DFT results

revPBE predicts that Ag1 Cr1 S1 Se1 (space group No. 160) (remark: another spin order may be lower) has a total magnetic moment per formula unit of 3.0 μB. r²SCAN gives LiRhBe (space group P4/nmm) a total magnetic moment per formula unit of 0.00 μB. revTPSS predicts that MoZn7 (space group Fm-3m) has a total magnetic moment per formula unit of 0.00 μB. GGA-PBEsol gives Al4 Fe1 Mn3 (space group No. 123) a total magnetic moment per formula unit of 6.04 μB.